{"compound": "Cs₂Pa₃OsO₁₂", "space_group": "R3̄m", "method": "r2SCAN meta-GGA", "computed total gap width in the non-metallic spin channel [eV]": 1.54}
{"compound": "Ba3ScIr2O9", "space_group": "P-3m1", "method": "r2SCAN meta-GGA", "computed total gap width in the non-metallic spin channel [eV]": 1.72}